Ta2NiGa3 (P63/mmc) by DFT (r2SCAN) => energy above hull 0.0 meV/atom, cohesive energy 5.24 eV/atom, states at Fermi level 0.32 per eV per atom, unenhanced Sommerfeld coefficient 4.56 mJ/(mol K²), density 12.13 g/cm³, formation energy with spin-orbit coupling -0.389 eV/atom
BaGaF6 (R-3m) by DFT (r2SCAN) => energy above hull 96 meV/atom, cohesive energy 4.27 eV/atom, states at Fermi level 0.57 per eV per atom, unenhanced Sommerfeld coefficient 10.72 mJ/(mol K²), density 4.72 g/cm³